Computed values

Ag2BGaS4 (space group I-4, tetragonal); PET-OMat-S (machine-learned potential); lowest optical phonon at the zone centre (negative if imaginary) 34.57 cm⁻¹; mean lattice thermal conductivity at 300 K 0.985 W/(m K); lattice thermal conductivity across the c axis at 300 K 1.036 W/(m K); lattice thermal conductivity along the c axis at 300 K 0.884 W/(m K); mean lattice thermal conductivity at 300 K with a single isotope of each element 0.992 W/(m K)
CMn3Zn (space group Pm-3m, cubic), -1.2% (110) biaxial strain; DFT (PBEsol); lowest optical phonon at the zone centre (negative if imaginary) 173.5 cm⁻¹
Br6CdMn2 (space group C2/m, monoclinic), isolated sheet, 2 ML; r²SCAN+rVV10; cleavage energy 0.21 J/m²
BrCl3Cs2F2Se (space group Fmm2, orthorhombic); r²SCAN+D3(BJ)-ATM (remark: doubtful: the cell and its end members may not have kept one structure); energy of mixing from Cs2SeF2Cl4 and Cs2SeF2Br4 in the I4/mmm structure 2.165 meV/atom
Br8CeCsHg2 (space group P-1, triclinic); r²SCAN+rVV10; formation energy -1.29 eV per atom
Pt4CoAl5 (space group P4/mmm), +1.5% shear strain between [001] and [100]; hybrid DFT (HSE06); magnetic moment 0.12 μB per atom
C15 PrPt2; DFT (PBE); formation energy -1.02 eV per atom
As2GeLa4Se (space group P2/m, monoclinic); r²SCAN+rVV10; band centre from the Fermi level (filled shells, Se 4p) -3.60 eV